Computed values

Measurements on Ga0.5In0.5P (alloy, F-43m) find a band gap of 1.98 eV. With DFT-LDA, we obtain for GaInP₂ [P3m1] ((1,1) superlattice) a computed band gap Eg of 0.63 eV.